Calculated properties

rhombohedral LiRhO2(0001) on top of rhombohedral CaCN2(01-12) was studied in r²SCAN+rVV10, where its W_sep equals 0.99 J m⁻², its closest atomic contact across the interface equals 1.96 Å and its interface dipole (ID) equals -1.40 eV.

Within DFT (r2SCAN), Ag12GaAl6 [R-3] is found to have a density of states at the Fermi level of 0.27 per eV per atom.

LiCaCoF6 [C2/c] was studied in r²SCAN+U shifted to the HSE06 gap, where its long-wavelength refractive index equals 1.51, its optical dielectric constant equals 2.27, its n at 589 nm equals 1.52, its optical birefringence (λ → ∞) equals 0.027, its birefringence at 589 nm equals 0.030 and its Abbe number Vd equals 38.

Cd3ZnSTeSe2 [Amm2] was studied in PET-OMAD-S (machine-learned potential), where its heat of formation equals -0.50 eV per atom.

Sn2O(CN2) [Pccn] was studied in DFT (r2SCAN), where its stiffness matrix element C11 equals 26.9 GPa, its stiffness matrix element C12 equals 19.7 GPa, its stiffness matrix element C13 equals 6.7 GPa, its stiffness matrix element C22 equals 77.6 GPa, its stiffness matrix element C23 equals 12.9 GPa and its stiffness matrix element C33 equals 82.8 GPa.

Within r²SCAN+rVV10, P-3m1 ZrTe2(0001) on Fm-3m LiI(110) (remark: this method failed a lab check: work of separation) is found to have a W_sep of 0.187 J m⁻².

Within r²SCAN with HSE06 band edges, interstitial H in La2SiO5 [C2/c] is found to have a (-1/+1) transition level above the valence band of 3.45 eV and a (-1/+1) transition level below the conduction band of 2.11 eV.

CaMg5Au6 [P2/m] was studied in DFT (r2SCAN) (remark: metallic, and in good metals electrons carry most of the heat), where its bulk-to-shear modulus ratio equals 2.98, its longitudinal wave velocity equals 3.44 km/s, its S-wave velocity VS equals 1.66 km/s, its average sound velocity equals 1.86 km/s, its Debye temp. equals 210 K and its theoretical minimum κL equals 0.54 W m-1 K-1.

Within DFT (r2SCAN), SrRuN3 [P2/m] (at T = 300 K) is found to have a median phonon MFP for thermal transport of 17 nm, a median vg of heat-carrying phonons of 2.6 km/s and a κ-weighted median phonon relaxation time of 5.9 ps.

Within r²SCAN+rVV10, TaTe2 [R3m] is found to have a bulk modulus B of 36 GPa.

AuAs3 [Pmm2] was studied in DFT (r2SCAN), where its volume-normalized absorption cross section of a small nanosphere in water (400–700 nm) equals 8.7 μm²/μm³ and its volume-normalized absorption cross section of a small nanosphere in water (700–1350 nm) equals 3.5 μm²/μm³.

Within r²SCAN+rVV10, Cs2MgZnP2 [Ibam] is found to have an in-plane electron mass of 0.29 mₑ, an electron density-of-states effective mass of 0.45 mₑ, an effective DOS Nc (T = 300 K) of 7.6e+18 per cm³, an energy offset of the second conduction band from the first of 0.83 eV, a hole mass of 0.78 mₑ and an in-plane hole mass of 0.53 mₑ.